Calculated properties

* Y6FeSn2 [P-62m]: r2SCAN number of 5p electrons per tin atom in filled states 3.3, Sn 5p-band center vs. EF (occupied states) -1.90 eV
* La8PtP3Te4 [R-3m]: r2SCAN+rVV10 number of 5d electrons per lanthanum atom in filled states 2.0, number of 4f electrons per lanthanum atom in filled states 0.2, La 4f-band center vs. EF (occupied states) -2.37 eV, number of 5d electrons per platinum atom in filled states 8.9, Pt 5d-band center vs. EF (occupied states) -3.62 eV, number of 3p electrons per phosphorus atom in filled states 3.8
* Nb5GeB2 [I4/mcm]: r2SCAN number of 4d electrons per niobium atom in filled states 4.1, Nb 4d-band center vs. EF (occupied states) -2.19 eV, number of 4s electrons per germanium atom in filled states 1.2, Ge 4s-band center vs. EF (occupied states) -9.38 eV, number of 4p electrons per germanium atom in filled states 2.9, Ge 4p-band center vs. EF (occupied states) -3.25 eV
* Pd7GaAs2Te2 [I4/mmm]: r2SCAN number of 5p electrons per tellurium atom in filled states 4.1, Te 5p-band center vs. EF (occupied states) -3.41 eV
* La2MgNi4Sn3 [P-4m2]: r2SCAN number of 5d electrons per lanthanum atom in filled states 2.3, La 5d-band center vs. EF (occupied states) -2.23 eV, number of 4f electrons per lanthanum atom in filled states 0.2, La 4f-band center vs. EF (occupied states) -1.54 eV, number of 3d electrons per nickel atom in filled states 9.0, Ni 3d-band center vs. EF (occupied states) -1.62 eV
* Ti8VGe2 [C2/m]: r2SCAN number of 4p electrons per germanium atom in filled states 3.3, Ge 4p-band center vs. EF (occupied states) -3.01 eV
* Sr3Si5 [P-62m]: r2SCAN number of 3p electrons per silicon atom in filled states 3.3, Si 3p-band center vs. EF (occupied states) -3.01 eV
* YHfNi2Al4 [Amm2]: r2SCAN number of 4d electrons per yttrium atom in filled states 2.3, Y 4d-band center vs. EF (occupied states) -2.50 eV, number of 5d electrons per hafnium atom in filled states 3.1, Hf 5d-band center vs. EF (occupied states) -2.25 eV, number of 3d electrons per nickel atom in filled states 8.9, Ni 3d-band center vs. EF (occupied states) -2.37 eV
* NiAu4Zn3 [P4/mmm]: r2SCAN number of 3d electrons per nickel atom in filled states 9.0, Ni 3d-band center vs. EF (occupied states) -1.05 eV, number of 5d electrons per gold atom in filled states 9.8, Au 5d-band center vs. EF (occupied states) -5.05 eV, number of 3d electrons per zinc atom in filled states 10, Zn 3d-band center vs. EF (occupied states) -7.91 eV
* Rb2NiAuBr6 [I4/mmm]: r2SCAN+U+rVV10 number of 4p electrons per bromine atom in filled states 5.5, occupied Br 4p band centre relative to the VBM -2.29 eV
* NaBiMnCl6 [P-31c]: r2SCAN+U+rVV10 number of 6s electrons per bismuth atom in filled states 2.0, occupied Bi 6s band centre relative to the VBM -8.95 eV, number of 6p electrons per bismuth atom in filled states 1.8, number of 3d electrons per manganese atom in filled states 5.2, occupied Mn 3d band centre relative to the VBM -2.46 eV, number of 3p electrons per chlorine atom in filled states 5.6
* TiNb14In [P4/mmm]: r2SCAN number of 5p electrons per indium atom in filled states 2.4, In 5p-band center vs. EF (occupied states) -2.69 eV
* InPuSnCl6 [P4_2nm]: r2SCAN+U number of 5s electrons per tin atom in filled states 1.9, occupied Sn 5s band centre relative to the VBM -5.20 eV, number of 5p electrons per tin atom in filled states 1.2, number of 3p electrons per chlorine atom in filled states 5.4, occupied Cl 3p band centre relative to the VBM -3.09 eV
* PtRhTe4 [P2/m]: r2SCAN+rVV10 number of 5d electrons per platinum atom in filled states 8.9, Pt 5d-band center vs. EF (occupied states) -3.97 eV, number of 4d electrons per rhodium atom in filled states 8.3, Rh 4d-band center vs. EF (occupied states) -2.67 eV, number of 5s electrons per tellurium atom in filled states 1.9, Te 5s-band center vs. EF (occupied states) -11.61 eV
* Ni6Ga2H [Fm-3m]: r2SCAN number of 3d electrons per nickel atom in filled states 8.9, Ni 3d-band center vs. EF (occupied states) -1.93 eV, number of 4s electrons per gallium atom in filled states 1.3, Ga 4s-band center vs. EF (occupied states) -7.38 eV, number of 4p electrons per gallium atom in filled states 2.5, Ga 4p-band center vs. EF (occupied states) -4.24 eV
* C5H11Cl2N3 [P2_1]: r2SCAN+rVV10 number of 3p electrons per chlorine atom in filled states 5.7, occupied Cl 3p band centre relative to the VBM -0.64 eV